Simulation summary

DFT-r2SCAN gives Zr$_{5}$Bi$_{3}$S (P6$_{3}$/mcm) a shear modulus μ of 49.4 GPa, a tensile modulus of 129 GPa, a Poisson coefficient of 0.31, a ρ of 9.30 g/cm3, a modulus of hydrostatic compression of 109 GPa and a Ranganathan–Ostoja-Starzewski anisotropy index of 0.06.
DFT-r2SCAN gives Ti$_{2}$V$_{5}$Mo$_{4}$ (C2/m) a shear modulus μ of 38.7 GPa, a tensile modulus of 109 GPa, a Poisson coefficient of 0.41, a ρ of 7.58 g/cm3, a modulus of hydrostatic compression of 192 GPa and a Ranganathan–Ostoja-Starzewski anisotropy index of 5.1.
DFT-r2SCAN gives Ca$_{11}$Re$_{4}$O$_{24}$ (I4$_{1}$) a shear modulus μ of 47.5 GPa, a tensile modulus of 123 GPa, a Poisson coefficient of 0.29, a ρ of 5.27 g/cm3 and a modulus of hydrostatic compression of 92.4 GPa.
DFT-r2SCAN predicts that Zr2CuGe4 (Cmcm) has a shear modulus μ of 82 GPa and a tensile modulus of 201 GPa.